Compound	Space group	Theory	2p orbital population per C atom (occupied states)	C 2p-band center vs. VBM (occupied states) [eV]	1s orbital population per H atom (occupied states)	H 1s-band center vs. VBM (occupied states) [eV]	2p orbital population per O atom (occupied states)	O 2p-band center vs. VBM (occupied states) [eV]
C₈H₇NO₃S	#11	r2SCAN+rVV10	2.8	-4.34	0.7	-4.88	4.7	-2.97